According to the study of adsorption in HSE06+D4 (starting from r2SCAN's structures), the Ba$_{2}$CaIn$_{2}$O$_{6}$ (001) surface in I4/mmm (slab: large) has a CO adsorption energy (HSE06+D4) of -0.70 eV.